{"compound": "tetragonal ThSiC2", "space_group": "I-42d, tetragonal", "method": "DFT (r2SCAN)", "volume [Å³/atom]": 14.0}
{"compound": "IrF3", "space_group": "Fd-3m", "method": "DFT (r2SCAN)", "rms displacement along one axis at 0 K (Ir) [Å]": 0.029, "rms displacement along one axis at 0 K (F) [Å]": 0.062}
{"compound": "TbPt2Si2", "space_group": "I4/mmm", "method": "DFT (r2SCAN)", "mean on site force constant (Tb) [N/m]": 94, "mean on site force constant (Pt) [N/m]": 112, "mean on site force constant (Si) [N/m]": 171}
{"compound": "tetragonal CaAu4Al8Si(001) slab", "space_group": "P4mm, tetragonal", "system": "Ca-terminated, with Si beneath and, on the other side, Au-terminated, with 2 Al, Au, 2 Al, Au and 2 Al beneath", "method": "DFT (r2SCAN)", "mean surface energy [J/m²]": 1.19, "mean tensile surface stress averaged over directions [N/m]": -0.5}
{"compound": "trigonal W2MoSiC4", "space_group": "P3m1, trigonal", "method": "DFT-PBEsol", "energy of formation [eV/atom]": 0.39}
{"compound": "tetragonal CaIrGe", "space_group": "P4/nmm, tetragonal", "method": "DFT (r2SCAN)", "nearest neighbours (Ir–Ge) [Å]": 2.51, "nearest neighbours (Ca–Ir) [Å]": 3.06}
{"compound": "hexagonal HfZrAl", "space_group": "P63/mmc, hexagonal", "method": "BEEF-vdW", "volume [Å³/atom]": 20.3}
{"compound": "tetragonal Sr2Pd4AuSb3", "space_group": "P-4m2, tetragonal", "method": "DFT (r2SCAN)", "resistivity times mean free path along worst axis [×10⁻¹⁶ Ω m²]": 27.3}
{"compound": "orthorhombic Cu2GeS3", "space_group": "Imm2, orthorhombic", "method": "DFT (r2SCAN)", "mean linear thermal expansion at 300 K [ppm/K]": 11.7, "mean linear thermal expansion from 300 to 1000 K [ppm/K]": 12.9, "fully quasi harmonic thermal expansion at 300 K [ppm/K]": 12.4, "electrons part of thermal expansion [ppm/K]": 0.1, "mean Gruneisen parameter at 300 K": 1.36, "thermal pressure at 300 K [MPa/K]": 2.8, "experimental value": "Cu2GeS3 (cubic, F-43m): linear thermal expansion coefficient = 7.2 10⁻⁶/K (300 K, high-temperature allotrope)"}
{"compound": "chalcopyrite LiInTe2", "method": "AMSET without the carriers' screening of phonons (r2SCAN's bands fitted to HSE06's, with spin-orbit coupling)", "share of polar phonons in the pure crystal's scattering of holes at 600 K [%]": 95, "ratio of the best axis's peak power factor with holes at 600 K by AMSET to the worst axis's at that doping": 1.0, "peak power factor with holes at 600 K by AMSET along the best axis [μW/(cm K²)]": 9.7, "conductivity with 10¹⁹ holes per cm³ at 600 K by AMSET [S/cm]": 19, "mobility with 10¹⁹ holes per cm³ at 600 K by AMSET [cm²/(V s)]": 12}
{"compound": "orthorhombic Sr3P4", "space_group": "Fdd2, orthorhombic", "system": "N(P), 16b (0.09, 0.17, 0.99)", "method": "r2SCAN+rVV10 with HSE06 band edges", "zero phonon line (electron capture at charge +1) [eV]": 1.03, "relaxation energy (electron capture at charge +1) [eV]": 0.38, "mean phonon energy (electron capture at charge +1) [meV]": 37, "lower bound on the Huang Rhys factor (electron capture at charge +1)": 10.1, "classical barrier to nonradiative capture (electron capture at charge +1) [eV]": 0.28, "emission peak if radiative (electron capture at charge +1) [eV]": 0.65}
{"compound": "orthorhombic Sr2ZnP2", "space_group": "Cmc21, orthorhombic", "system": "Al(Zn)", "method": "hybrid DFT (HSE06)", "transition level above valence band (+1/0) [eV]": 1.52, "transition level below conduction band (+1/0) [eV]": 0.02}
{"compound": "hexagonal Hf6CoSn2", "space_group": "P-62m, hexagonal", "method": "DFT (r2SCAN)", "permittivity at 633 nm (ε1)": 2.5, "permittivity at 633 nm (ε2)": 19}
{"compound": "monoclinic RbNa2In3Br6", "space_group": "C2/m, monoclinic", "method": "r2SCAN+rVV10 shifted to the HSE06 gap", "refractive index at long wavelengths": 2.00, "electronic permittivity": 4.00, "refractive index at 589 nm": 2.10, "birefringence at long wavelengths": 0.035, "birefringence at 589 nm": 0.041, "Abbe number": 13}
{"compound": "tetragonal La2MoC2", "space_group": "P42/mnm, tetragonal", "method": "DFT (r2SCAN)", "colour CIELAB (L*)": 76, "colour CIELAB (a*)": 0.00, "colour CIELAB (b*)": 4, "colour CIELAB (C*)": 5}
{"compound": "CsNaCeCl6", "space_group": "P-31c", "method": "r2SCAN+rVV10", "energy above hull [meV/atom]": 44, "cohesive energy [eV/atom]": 3.86, "density [g/cm³]": 2.63}
{"compound": "Ag5ScF8", "space_group": "C2", "method": "DFT (r2SCAN)", "gap slope with pressure [meV/GPa]": -16.6, "calculated gap slope with log volume [eV]": 0.94, "calculated least direct gap slope with log volume [eV]": 1.98, "hydrostatic bulk modulus [GPa]": 56.4}
{"compound": "triclinic Mn3S4", "space_group": "P-1, triclinic", "method": "DFT (r2SCAN)", "electron density of states mass [m_e]": 1.2, "effective density of conduction states at 300 K [per cm³]": 3.1e+19, "distance to the next conduction band of its spin [eV]": 0.60, "hole mass [m_e]": 1.1, "hole density of states mass [m_e]": 2.2, "effective density of valence states at 300 K [per cm³]": 8e+19}
{"compound": "La5Pt2", "space_group": "C2/c", "method": "DFT (r2SCAN)", "net moment [μB/atom]": 0.07}
{"compound": "orthorhombic Ti5NbAl6", "space_group": "Immm, orthorhombic", "method": "r2SCAN+SOC", "orbital moments (spins along a, Nb) [μB]": -0.006, "orbital moments (spins along b, Nb) [μB]": -0.006}
{"compound": "rhombohedral In3Al2P5", "space_group": "R3m, rhombohedral", "system": "-3% biaxial strain in (11-20), no Poisson relaxation", "method": "DFT-PBEsol", "mean electron mass [m_e]": 0.38}
{"compound": "monoclinic CoPd2ZrO6", "space_group": "Cm, monoclinic", "method": "r2SCAN+U", "energy of formation [eV/atom]": -1.68}
{"compound": "cubic YOF", "space_group": "F-43m, cubic", "method": "DFT (r2SCAN)", "largest longitudinal e [C/m²]": 0.96, "largest longitudinal d [pC/N]": 8.5, "largest shear d [pC/N]": 14.7, "size of hydrostatic d [pC/N]": 0.0, "largest longitudinal g [mV m/N]": 65.1, "largest thickness coupling k2 [%]": 3.2}
{"compound": "orthorhombic ThNbC2", "space_group": "Pnma, orthorhombic", "method": "DFT (r2SCAN)", "energy of formation [eV/atom]": -0.55}